First-principles data

At the rev-vdW-DF2 level, hafnium pentatelluride (space group Cmcm) shows a cell volume of 799.4 Å³ and a number of formula units Z of 4.
According to PBE+D3(BJ), ReSSe (space group P3m1) has a cell volume of 213.3 Å³, a number of atoms in the cell of 12 and a volume per atom of 17.77 Å³.
According to DFT-PBEsol, intermetallic Co3Ni2 (space group R-3m) has a cell volume (hexagonal axes, 15 atoms) of 155.8 Å³.
According to DFT (r2SCAN), vanadium sulfide (V3S) (space group I-42m) has a cell volume (32 atoms) of 399.7 Å³.